Computed values

[r2SCAN meta-GGA] ScRuB4 in Cmmm: interband imaginary permittivity ε″ at 3 eV = 17, interband imaginary permittivity ε″ at 5 eV = 9.6
[r2SCAN meta-GGA] Sc3Rh2PtGa3 in P-62m: interband imaginary permittivity ε″ at 0.5 eV = 70, interband imaginary permittivity ε″ at 0.75 eV = 55, interband imaginary permittivity ε″ at 1 eV = 45, interband imaginary permittivity ε″ at 1.25 eV = 26, interband imaginary permittivity ε″ at 1.5 eV = 19, interband imaginary permittivity ε″ at 2 eV = 15
[r2SCAN meta-GGA] BaYGa2 in P4/mmm: interband imaginary permittivity ε″ at 0.5 eV = 22, interband imaginary permittivity ε″ at 0.75 eV = 15, interband imaginary permittivity ε″ at 1 eV = 15, interband imaginary permittivity ε″ at 1.25 eV = 18, interband imaginary permittivity ε″ at 1.5 eV = 21, interband imaginary permittivity ε″ at 2 eV = 24
[r2SCAN meta-GGA] tetragonal Mg4CuAg3 in P4/mmm: interband imaginary permittivity ε″ at 0.5 eV = 19, interband imaginary permittivity ε″ at 0.75 eV = 22, interband imaginary permittivity ε″ at 1 eV = 8.9, interband imaginary permittivity ε″ at 1.25 eV = 8.7, interband imaginary permittivity ε″ at 1.5 eV = 10, interband imaginary permittivity ε″ at 2 eV = 21
[r2SCAN meta-GGA] monoclinic Mg3Sc2TaN6 in C2/m: interband imaginary permittivity ε″ at 3 eV = 2.3, interband imaginary permittivity ε″ at 5 eV = 4.0
[r2SCAN meta-GGA] Sc3Pd2Ge4 in C2/m: interband imaginary permittivity ε″ at 0.5 eV = 42, interband imaginary permittivity ε″ at 0.75 eV = 29, interband imaginary permittivity ε″ at 1 eV = 26, interband imaginary permittivity ε″ at 1.25 eV = 23, interband imaginary permittivity ε″ at 1.5 eV = 21, interband imaginary permittivity ε″ at 2 eV = 21
[r2SCAN meta-GGA] tetragonal Ca2CuIn6Sn2 in P4/mmm: interband imaginary permittivity ε″ at 0.5 eV = 116, interband imaginary permittivity ε″ at 0.75 eV = 73, interband imaginary permittivity ε″ at 1 eV = 57, interband imaginary permittivity ε″ at 1.25 eV = 39, interband imaginary permittivity ε″ at 1.5 eV = 31, interband imaginary permittivity ε″ at 2 eV = 23
[r2SCAN meta-GGA] tetragonal CaAu2Sn2 in P4/nmm: interband imaginary permittivity ε″ at 3 eV = 14, interband imaginary permittivity ε″ at 5 eV = 5.7
[r2SCAN meta-GGA] hexagonal Cu6AuSn in P-6m2: interband imaginary permittivity ε″ at 0.5 eV = 114, interband imaginary permittivity ε″ at 0.75 eV = 71, interband imaginary permittivity ε″ at 1 eV = 57, interband imaginary permittivity ε″ at 1.25 eV = 35, interband imaginary permittivity ε″ at 1.5 eV = 17, interband imaginary permittivity ε″ at 2 eV = 8.5
[r2SCAN meta-GGA] Fe2PtCu in Cmmm: interband imaginary permittivity ε″ at 0.5 eV = 33, interband imaginary permittivity ε″ at 0.75 eV = 31, interband imaginary permittivity ε″ at 1 eV = 25, interband imaginary permittivity ε″ at 1.25 eV = 27, interband imaginary permittivity ε″ at 1.5 eV = 24, interband imaginary permittivity ε″ at 2 eV = 21
[r2SCAN meta-GGA] monoclinic Sr2Ru2Ge2N in C2/m: interband imaginary permittivity ε″ at 3 eV = 10, interband imaginary permittivity ε″ at 5 eV = 4.9
[r2SCAN meta-GGA] triclinic Mg4In3Sn2 in P-1: interband imaginary permittivity ε″ at 3 eV = 8.0, interband imaginary permittivity ε″ at 5 eV = 1.6
[r2SCAN meta-GGA] tetragonal La4MgAg in P4/mmm: interband imaginary permittivity ε″ at 3 eV = 8.1, interband imaginary permittivity ε″ at 5 eV = 3.7
[r²SCAN+rVV10] Cu2SiTe4 in P-42m: interband imaginary permittivity ε″ at 0.5 eV = 40, interband imaginary permittivity ε″ at 0.75 eV = 17, interband imaginary permittivity ε″ at 1 eV = 7.5, interband imaginary permittivity ε″ at 1.25 eV = 2.4, interband imaginary permittivity ε″ at 1.5 eV = 2.1, interband imaginary permittivity ε″ at 2 eV = 3.2
[r2SCAN meta-GGA] tetragonal Ba2NiAuN in P4/mmm: interband imaginary permittivity ε″ at 0.5 eV = 30, interband imaginary permittivity ε″ at 0.75 eV = 22, interband imaginary permittivity ε″ at 1 eV = 18, interband imaginary permittivity ε″ at 1.25 eV = 12, interband imaginary permittivity ε″ at 1.5 eV = 8.8, interband imaginary permittivity ε″ at 2 eV = 5.6
[r2SCAN meta-GGA] rhombohedral Ba3Rh7B2 in R-3m: interband imaginary permittivity ε″ at 3 eV = 12, interband imaginary permittivity ε″ at 5 eV = 7.3
[r2SCAN meta-GGA] tetragonal Pd9In2Sb in P4/mmm: interband imaginary permittivity ε″ at 3 eV = 12, interband imaginary permittivity ε″ at 5 eV = 5.4
[r2SCAN meta-GGA] rhombohedral Fe4CoGe2 in R-3m: interband imaginary permittivity ε″ at 0.5 eV = 44, interband imaginary permittivity ε″ at 0.75 eV = 26, interband imaginary permittivity ε″ at 1 eV = 19, interband imaginary permittivity ε″ at 1.25 eV = 18, interband imaginary permittivity ε″ at 1.5 eV = 20, interband imaginary permittivity ε″ at 2 eV = 21
[r2SCAN meta-GGA] Y3AlGe3 in Cmcm: interband imaginary permittivity ε″ at 3 eV = 16, interband imaginary permittivity ε″ at 5 eV = 9.8
[r²SCAN+rVV10] cubic BaSrBi in F-43m: interband imaginary permittivity ε″ at 0.5 eV = 0.65, interband imaginary permittivity ε″ at 0.75 eV = 0.23, interband imaginary permittivity ε″ at 1 eV = 0.78, interband imaginary permittivity ε″ at 1.25 eV = 4.4, interband imaginary permittivity ε″ at 1.5 eV = 3.6, interband imaginary permittivity ε″ at 2 eV = 2.6
[r2SCAN meta-GGA] rhombohedral CoPtSi4 in R-3m: interband imaginary permittivity ε″ at 3 eV = 11, interband imaginary permittivity ε″ at 5 eV = 14
[r2SCAN meta-GGA] tetragonal CaNi2P2 in P4/nmm: interband imaginary permittivity ε″ at 3 eV = 7.4, interband imaginary permittivity ε″ at 5 eV = 8.4
[r2SCAN meta-GGA] rhombohedral La3Ni7Ag2 in R-3m: interband imaginary permittivity ε″ at 0.5 eV = 64, interband imaginary permittivity ε″ at 0.75 eV = 52, interband imaginary permittivity ε″ at 1 eV = 48, interband imaginary permittivity ε″ at 1.25 eV = 41, interband imaginary permittivity ε″ at 1.5 eV = 31, interband imaginary permittivity ε″ at 2 eV = 21
[r2SCAN meta-GGA] tetragonal Hf3Pd4In in P4/mmm: interband imaginary permittivity ε″ at 0.5 eV = 67, interband imaginary permittivity ε″ at 0.75 eV = 46, interband imaginary permittivity ε″ at 1 eV = 26, interband imaginary permittivity ε″ at 1.25 eV = 21, interband imaginary permittivity ε″ at 1.5 eV = 15, interband imaginary permittivity ε″ at 2 eV = 8.9